First-principles data

Hf3ZrTa4Nb8 (Pm-3m) was studied in DFT-PBEsol, where its net magnetic moment equals 0.00 μB per formula unit.